DFT results

We ran r2SCAN+rVV10 on non-crystalline Sn0.74In0.15Zn0.11Ox (remark: a learned potential made the glass) and found that its harmonic heat capacity (500 K) is 0.445 J/(g K) and its harmonic heat capacity (600 K) is 0.460 J/(g K). When non-crystalline Te0.64Ge0.28Sn0.08 is calculated with r2SCAN+rVV10 (remark: a learned potential made the glass), the harmonic heat capacity (500 K) is 0.221 J/(g K) and the harmonic heat capacity (600 K) is 0.222 J/(g K). When non-crystalline In0.62Al0.38O1.5 is calculated with r2SCAN+rVV10 (remark: a learned potential made the glass), the harmonic heat capacity (100 K) is 0.178 J/(g K), the harmonic heat capacity (150 K) is 0.267 J/(g K), the harmonic heat capacity (200 K) is 0.339 J/(g K), the harmonic heat capacity (250 K) is 0.395 J/(g K), the harmonic heat capacity (300 K) is 0.436 J/(g K) and the harmonic heat capacity (400 K) is 0.490 J/(g K). We ran r2SCAN+rVV10 on non-crystalline SiC (atomic ratio Si:C = 75:25, 2.384 g/cc) (remark: a learned potential made the glass) and found that its harmonic heat capacity (500 K) is 0.905 J/(g K) and its harmonic heat capacity (600 K) is 0.941 J/(g K). When non-crystalline Sn0.78In0.17Si0.05O1.92 is calculated with r2SCAN+rVV10 (remark: a learned potential made the glass), the harmonic heat capacity (500 K) is 0.447 J/(g K) and the harmonic heat capacity (600 K) is 0.463 J/(g K). We ran r2SCAN+rVV10 on non-crystalline Hf0.56Al0.44O1.78 (remark: a learned potential made the glass) and found that its harmonic heat capacity (500 K) is 0.429 J/(g K) and its harmonic heat capacity (600 K) is 0.447 J/(g K). When amorphous Ge36Sb34Te30 is calculated with r2SCAN+rVV10 (remark: a learned potential made the glass), the harmonic heat capacity (100 K) is 0.182 J/(g K), the harmonic heat capacity (150 K) is 0.208 J/(g K), the harmonic heat capacity (200 K) is 0.219 J/(g K), the harmonic heat capacity (250 K) is 0.225 J/(g K), the harmonic heat capacity (300 K) is 0.228 J/(g K) and the harmonic heat capacity (400 K) is 0.231 J/(g K). When non-crystalline Sn0.48In0.3Ga0.22Ox is calculated with r2SCAN+rVV10 (remark: a learned potential made the glass), the harmonic heat capacity (100 K) is 0.166 J/(g K), the harmonic heat capacity (150 K) is 0.245 J/(g K), the harmonic heat capacity (200 K) is 0.307 J/(g K), the harmonic heat capacity (250 K) is 0.353 J/(g K), the harmonic heat capacity (300 K) is 0.386 J/(g K) and the harmonic heat capacity (400 K) is 0.430 J/(g K). When non-crystalline Ti0.62Zr0.38O2 is calculated with r2SCAN+rVV10 (remark: a learned potential made the glass), the harmonic heat capacity (100 K) is 0.206 J/(g K), the harmonic heat capacity (150 K) is 0.336 J/(g K), the harmonic heat capacity (200 K) is 0.439 J/(g K), the harmonic heat capacity (250 K) is 0.516 J/(g K), the harmonic heat capacity (300 K) is 0.572 J/(g K) and the harmonic heat capacity (400 K) is 0.645 J/(g K). When a-Cu0.51La0.49 is calculated with DFT-r2SCAN (remark: a learned potential made the glass), the harmonic heat capacity (100 K) is 0.209 J/(g K), the harmonic heat capacity (150 K) is 0.229 J/(g K), the harmonic heat capacity (200 K) is 0.237 J/(g K), the harmonic heat capacity (250 K) is 0.241 J/(g K), the harmonic heat capacity (300 K) is 0.243 J/(g K) and the harmonic heat capacity (400 K) is 0.245 J/(g K). We ran DFT-r2SCAN on non-crystalline Fe0.56B0.16Si0.16P0.12 (remark: a learned potential made the glass) and found that its harmonic heat capacity (100 K) is 0.240 J/(g K), its harmonic heat capacity (150 K) is 0.356 J/(g K), its harmonic heat capacity (200 K) is 0.430 J/(g K), its harmonic heat capacity (250 K) is 0.477 J/(g K), its harmonic heat capacity (300 K) is 0.509 J/(g K) and its harmonic heat capacity (400 K) is 0.546 J/(g K). When a-Fe0.76B0.14Co0.1 is calculated with DFT-r2SCAN (remark: a learned potential made the glass; some cells are partly ordered), the harmonic heat capacity (500 K) is 0.476 J/(g K) and the harmonic heat capacity (600 K) is 0.483 J/(g K).